Simulation summary

BaSrRuO4 (I4mm)
functional: DFT-r2SCAN
magnetic moment on the ruthenium atom: 1.10 Bohr magnetons

Ag₂GeHgSTe₃ (Cm)
functional: HSE06+SOC
300 K thermoelectric power (TEP) without doping: -357 uV/K
600 K thermoelectric power (TEP) without doping: -269 uV/K
900 K thermoelectric power (TEP) without doping: -219 uV/K

wurtzite zinc oxide (P6₃mc), sulfur–copper complex (S(O)–Cu(Zn))
functional: DFT-HSE06
remark: Cu_Zn–S_O(+4) may not be converged; Cu_Zn–S_O can rearrange into a lower defect
metastable ε(4+/3+) − Ev: 0.77 eV
metastable Ec − ε(4+/3+): 1.76 eV

Ba5BiSbO2 (Cm)
functional: DFT-HSE06
length of lattice vector a: 14.32 Å
b: 5.606 Å
c lattice constant: 8.084 Å
crystallographic density Dx: 5.593 g/cc
mean distance to the closest neighbouring atom: 2.745 Å
lattice angle β of the conventional cell: 106.3 deg

CaF₅Ni (P2₁/c)
functional: r²SCAN+U
magnetic moment per atom: 0.00 μ_B/atom

Hg₂In₃NiY₃ (P6̄2m)
functional: DFT-r2SCAN
R(450 nm): 50 %
R(550 nm): 47 %
R(633 nm): 54 %
R(650 nm): 57 %

Ga₂Ni₉S₂ (I4̄m2)
functional: DFT-r2SCAN
remark: metallic, and in good metals electrons carry most of the heat
bulk modulus divided by modulus of rigidity: 2.51
vl: 5.73 km s⁻¹
transverse speed of sound: 2.92 km s⁻¹
vm: 3.27 km s⁻¹
ΘD: 426 K
κph,min: 1.2 W/mK

CaCl₂H₂Yb (P4mm), at 600 K
functional: DFT-r2SCAN
cubic force at classical thermal amplitudes (% of harmonic): 26
percentage of the inverse lifetime of heat-carrying phonons due to four-phonon collisions: 17
percentage of κ_lat carried by phonon coherences: 14

Rh₅W₃ (Amm2), at 4.5 GPa
functional: PET-OMat-S (machine-learned potential)
remark: without LO-TO splitting
highest-frequency Γ mode without LO–TO splitting: 254 1/cm

Hf₃Ir₆Ti (Amm2)
functional: PBEsol+DMFT
largest lasting magnetic moment of any d shell in the paramagnetic regime: 0.061 Bohr magnetons
instantaneous d-shell moment (maximum over sites): 1.537 Bohr magnetons
mass enhancement factor: 1.015

potassium thiocyanate (101) surface (Pbcm)
functional: r²SCAN+rVV10
surface formation energy: 0.31 J/m2

BaCdO2 (Pnma), (101) surface
functional: r²SCAN+rVV10
E_vac − E_VBM: 3.11 eV

AsNbSe₃ (Pnma)
functional: r²SCAN+rVV10
DOS at the Fermi level: 0.33 per eV per atom

C₃Cr₂Sc₂ (C2/m)
functional: DFT-r2SCAN
minimum chromium–carbon bond distance d_min: 1.87 Å
minimum scandium–carbon bond distance d_min: 2.24 Å

CuInMg₂Se₄ (Cm)
functional: r²SCAN+SOC
remark: The undoped crystal's own electrons and holes change the coefficient by 10 μV/K or more up to 10¹⁸ per cm³ at 300 K, up to 10¹⁹ at 600 K and up to 10²⁰ at 900 K, and the second set's often at heavier doping and lower temperature too. Those values, of which some even have their sign reversed, hang on the gap, and on giving electrons and holes the same relaxation time. r2SCAN usually makes a gap too narrow. HSE06 gives these bands a gap of 1.02 eV
relaxation-time-normalized electrical conductivity of the undoped crystal at room temperature: 0.016 ×10¹⁸ per Ω m s
relaxation-time-normalized electrical conductivity of the undoped crystal at 600 K: 0.46 ×10¹⁸ per Ω m s
relaxation-time-normalized electrical conductivity of the undoped crystal at 900 K: 1.6 ×10¹⁸ per Ω m s

MnO₃Sc (P6₃cm)
functional: r²SCAN+U
phonon free energy at 50 K: 70 meV/atom
phonon free energy at 100 K: 69 meV/atom
phonon free energy at 200 K: 63 meV/atom
phonon free energy at 298 K: 49 meV/atom
phonon free energy at 600 K: -27 meV/atom
phonon free energy at 1000 K: -184 meV/atom